First-principles data

rhombohedral Au$_{5}$Sn$_{4}$Sb (R$\bar{3}$m) / r2SCAN meta-GGA / bulk modulus: 84 GPa
tetragonal BaGe$_{2}$P$_{2}$ (P4$_{2}$mc) / r2SCAN meta-GGA / elastic constant (C11): 113 GPa / elastic constant (C12): 17.6 GPa / elastic constant (C13): 30.7 GPa / elastic constant (C33): 101 GPa / elastic constant (C44): 34.8 GPa / elastic constant (C66): 24.9 GPa
KMn5Se8 (C2/m) / r2SCAN meta-GGA / mean Bader basin volume (K): 22.7 Å³ / mean Bader basin volume (Mn): 11.2 Å³ / mean Bader basin volume (Se): 29.3 Å³
SrLaGaO4 (I4mm), Mg on La's site, in the growth that favours it most / r2SCAN with HSE06 band edges (remark: further charges may be stable) / formation energy with Fermi level at valence band top (charge +1): 2.85 eV / formation energy with Fermi level at valence band top (charge 0): 2.52 eV / formation energy with Fermi level at valence band top (charge -1): 4.10 eV